* RhAs2 in P21/c: HSE06+SOC largest principal value of the undoped σ/τ tensor at 600 K 0.026 ×10¹⁸ per Ω m s, largest principal value of the undoped σ/τ tensor at 900 K 0.48 ×10¹⁸ per Ω m s, second-largest eigenvalue of the σ/τ tensor at zero doping and 600 K 0.017 ×10¹⁸ per Ω m s, second-largest eigenvalue of the σ/τ tensor at zero doping and 900 K 0.36 ×10¹⁸ per Ω m s, undoped σ/τ along the least conducting axis at 600 K 0.013 ×10¹⁸ per Ω m s, undoped σ/τ along the least conducting axis at 900 K 0.28 ×10¹⁸ per Ω m s
* Pd$_8$Bi$_2$P in Immm: DFT-r2SCAN elastic tensor component C$_{44}$ 20.0 GPa, elastic tensor component C$_{55}$ 36.9 GPa, elastic tensor component C$_{66}$ 16.7 GPa